First-principles data

Task: estimate the learned potential, on a structure that it relaxed and DFT didn't result for the (1 0 0) MgPtSi surface (space group Pnma).
Answer: H adsorption energy from a machine-learned potential (geometry optimized with that potential, not DFT) 0.06 eV, adsorption energy of CH3 predicted by a machine-learned interatomic potential on its own optimized structure, with no DFT optimization 0.36 eV and E_ads(H) − E_ads(CH3) (ML potential energies and geometry, not DFT-relaxed) -0.30 eV

Q: What does BLYP give for ordered Sn0.5Si0.5O2 (space group I4_1/a)?
A: The volume per atom is 11 Å^3/atom.

Q: What does r2SCAN give for GaAl2N3 (space group I-4m2) (remark: doubtful)?
A: The effective mass of electrons is 0.27 m0.

Q: What does r2SCAN+rVV10 give for GaSBr (space group Pnma)?
A: The volume per atom is 26 Å^3/atom.

Q: What does r2SCAN give for Sc3Zr5Co4Si8 (space group Pm)?
A: The volume per atom is 16 Å^3/atom.

Q: What does GFN1-xTB (tight binding) give for Ga7P2As5 (space group R3m)?
A: The elastic stiffness coefficient c44 is 28.80 GPa, the Poisson's ratio (Voigt–Reuss–Hill average) is 0.270, the Vickers hardness (empirical model) is 4.881 GPa, the longitudinal sound speed in the polycrystalline material is 4.694 km s⁻¹, the polycrystalline transverse sound velocity is 2.634 km s⁻¹ and the θD^el is 304.5 K.

Task: estimate the r2SCAN+U result for LiMn5O6 (space group C222).
Answer: calculated density 4.27 g/cc and energy relative to the most stable decomposition products 89 meV atom⁻¹

Task: estimate the r2SCAN result for CuIr (space group P4/mmm).
Answer: DOS within ~0.4 eV of EF 1.299 states/eV per atom